| Formula | Space group | Theory | Result |
|---|---|---|---|
| Ge2Si | P3m1 | PBE0 | computed widest gap in the density of states around E_F 1.483 eV; computed occupied-unoccupied gap 1.483 eV |
| rock-salt ScS | Fm-3m | GGA-PBEsol | electronic DOS in a window of about ±0.2 eV centered on the Fermi energy 0.504 states/eV per atom; ⟨v_F⟩ 7.555 10⁵ m/s; isotropically averaged Drude plasma energy 6.806 eV; orientationally averaged ρλ figure of merit 8.445 10⁻¹⁶ Ω m² |